Computed values

compound & space group & theory & result & observed \\
\hline
delafossite CuCoO$_{2}$ & - & r2SCAN+U & calculated least direct gap 2.43 eV & - \\
Ba$_{5}$Nb$_{2}$O$_{9}$(O$_{2}$) & C2/c & HSE & calculated least direct gap 4.23 eV; calculated band gap with spin-orbit coupling 4.22 eV & - \\
PbVOF$_{5}$ & Pbcm & HSE & calculated least direct gap 3.65 eV; calculated band gap with spin-orbit coupling 3.63 eV; calculated least direct gap with spin-orbit coupling 3.63 eV & - \\
Ag$_{3}$InTiSe$_{4}$ & P$\bar{4}$3m & HSE & calculated least direct gap 2.43 eV; calculated band gap with spin-orbit coupling 2.13 eV & - \\
barium antimonate (BaSb$_{2}$O$_{6}$) & P$\bar{3}$1m & r²SCAN & calculated least direct gap 3.92 eV; calculated band gap with spin-orbit coupling 3.79 eV & - \\
Ga2S3 & Cm & r2SCAN+rVV10 & calculated least direct gap 1.96 eV & Ga2S3 (Cc): band gap 3.2 eV \\
chalcopyrite copper gallium diselenide & - & HSE & calculated least direct gap 1.36 eV; density 5.45 g/cm³ & band gap 1.68 eV (chalcopyrite, 300 K), density 5.56 g/cm³ (chalcopyrite) \\
TlBa$_{2}$Cr$_{2}$F$_{11}$ & I4/mmm & HSE & calculated least direct gap 5.89 eV; calculated band gap with spin-orbit coupling 5.87 eV & - \\
α-strontium metasilicate & C2/c & r²SCAN & calculated least direct gap 5.38 eV & - \\
CuTeCl5 & C2 & r2SCAN+U+rVV10 & calculated least direct gap 1.15 eV & - \\
Ag$_{2}$Hg$_{7}$P$_{8}$I$_{6}$ & C2/m & HSE & calculated least direct gap 1.51 eV; calculated band gap with spin-orbit coupling 1.41 eV; calculated least direct gap with spin-orbit coupling 1.46 eV & - \\
Ga$_{3}$PSe$_{3}$ & Pmn2$_{1}$ & HSE & calculated least direct gap 1.66 eV; calculated band gap with spin-orbit coupling 1.66 eV & - \\
Ca$_{3}$AlP$_{3}$ & Cmce & r²SCAN & calculated least direct gap 1.48 eV & - \\
iron(III) fluoride (FeF$_{3}$) & P2$_{1}$/m & r2SCAN+U & calculated least direct gap 3.71 eV & - \\
alpha-strontium pyrophosphate & - & HSE & calculated least direct gap 6.99 eV; calculated band gap with spin-orbit coupling 6.99 eV & - \\
Ru$_2$Ni$_2$La$_2$PbSrO$_{12}$ & P1, no. 1 & HSE & calculated least direct gap 2.11 eV & - \\